First-principles data

When rhombohedral SrV4S8 (R3m) is calculated with DFT (r2SCAN), the magnetic moment is 6.00 μB/formula unit.

We ran r²SCAN+rVV10 on Si3S4 (P212121) and found that its magnetic moment per formula unit is 0.00 μB.

We ran AM05 on cubic LiSrTiH6 (F-43m) (remark: another spin order may be lower) and found that its total magnetic moment per formula unit is 1.00 μB.

When monoclinic Ti3CrN4 (C2/m) is calculated with DFT-PBEsol (remark: another spin order may be lower), the total magnetic moment is 1.05 μB per formula unit.